Computed values

compound  space group  theory  average DOS within approximately ±0.2 eV of the Fermi level [states/eV per atom]
Y2Si3  #44  r²SCAN-L  0.312